Computed values

rock-salt GaTe (Fm-3m), Sn substituting for Ga, 1 in 27 by optB86b-vdW (remark: doubtful: it includes the strain energy of another functional's geometry) -> ΔE_sub 0.16 eV
rhombohedral SnMnF6 (R-3, No. 148), (0001) face, top layer half a plane of Mn, then 3 F by r2SCAN+U -> atom-projected moment m of the Mn atoms closest to the surface 4.17 Bohr magnetons
cubic Cu4IrHf (F-43m, No. 216), neutral Cu_Ir, simulation box of 24 atoms by HSE06 -> electronic DOS in a window of about ±0.4 eV centered on the Fermi energy 0.426 states/eV per atom
Au2InGaTe4 (I-4) by r2SCAN+rVV10 -> DOS at the Fermi level 0.003 per eV per atom
CaCu5-type Ni5La (P6/mmm, No. 191), (10-11) face, top layer half a plane of Ni, then Ni and LaNi2 by r2SCAN -> WF 3.92 eV [measured: Ni5La (phase not stated): work function 3.47 eV (1200 to 1450 K, thermionic, at maximum emission current, thermionic emission)]
film of Ti2Pd on zinc oxide (0001) by r2SCAN -> interfacial energy -3.95 J/m2
Hf2AgCu (P4/mmm) by rMS-RPBEl -> cell volume per atom 17.8 Å³ per atom
monoclinic SnZn2Ba2 (C2/c, No. 15), at the lattice parameters of Ba2Au2Sn by HSE06 -> calculated band gap 0.00 eV
orthorhombic InCo2Dy (Pmma, No. 51) by r2SCAN -> average Dy Bader charge 1.44 e, average Co Bader charge -0.40 e, average In Bader charge -0.63 e
rhombohedral Fe3V2Ge2 (R3m, No. 160) by r2SCAN shifted to the HSE06 gap -> calculated blueshift of the absorption onset from the bandgap 0.33 eV, direct absorption onset at α = 10 μm⁻¹ 1.77 eV, direct absorption coefficient at 589 nm 59 per μm, limiting efficiency of a 0.5-micrometre-thick solar cell based on the direct absorption spectrum 23.0 %
NbHTeS (R3m) by r2SCAN+rVV10 -> electric field gradient Vzz at Nb -2.09 ×10²¹ V/m², niobium electric field gradient (EFG) asymmetry parameter 0.00, magnitude of CQ(Nb) 16.2 MHz, highest-frequency Nb NQR line 2.70 MHz, electric field gradient Vzz at H -0.65 ×10²¹ V/m², hydrogen electric field gradient (EFG) asymmetry parameter 0.00
hcp Xe by rev-vdW-DF2 -> calculated band gap volume deformation potential -0.44 eV, pressure coefficient of the energy gap (dE_g/dp) 136.7 meV per GPa, calculated change in the minimum direct gap per unit volumetric strain -0.44 eV